Computed values

According to r²SCAN, monoclinic La2NiAgZn [#11] has a states at the Fermi level of 0.85 per eV per atom.
At the r²SCAN level, trigonal HfFe2P2 [#164] shows a states at the Fermi level of 0.56 per eV per atom.
According to r²SCAN, orthorhombic Sc2PtP [#38] has a states at the Fermi level of 0.35 per eV per atom.
At the r²SCAN level, tetragonal HfRu4Sn3 [#139] shows a states at the Fermi level of 0.21 per eV per atom.
According to r²SCAN, monoclinic Sc2MnSi2 [#12] has a states at the Fermi level of 0.31 per eV per atom.
According to r²SCAN, La4ScIn3 [I4/mmm] has a states at the Fermi level of 0.91 per eV per atom.
At the r²SCAN level, tetragonal MoCr2Ge [#131] shows a states at the Fermi level of 0.60 per eV per atom.
According to r2SCAN+U, tetragonal NiRhO4 [#109] has a states at the Fermi level of 0.47 per eV per atom.
At the r²SCAN level, cubic ScVZn4 [#216] shows a states at the Fermi level of 0.32 per eV per atom.
At the r²SCAN level, In3Ga2Sn4 [C2/c] shows a states at the Fermi level of 0.36 per eV per atom.
According to r²SCAN, V5Mo4 [I4/mmm] has a states at the Fermi level of 0.89 per eV per atom.
According to r2SCAN+rVV10, rhombohedral Ti2AsTe2 [#166] has a states at the Fermi level of 0.45 per eV per atom.
At the r²SCAN level, hexagonal La3Sc2Ge3 [#193] shows a states at the Fermi level of 0.60 per eV per atom.
At the r²SCAN level, tetragonal Hf4NiGe [#97] shows a states at the Fermi level of 1.21 per eV per atom.
At the r²SCAN level, hexagonal V2InC [#194] shows a states at the Fermi level of 0.60 per eV per atom.
At the r²SCAN level, tetragonal Mg2IrCu [#123] shows a states at the Fermi level of 0.30 per eV per atom.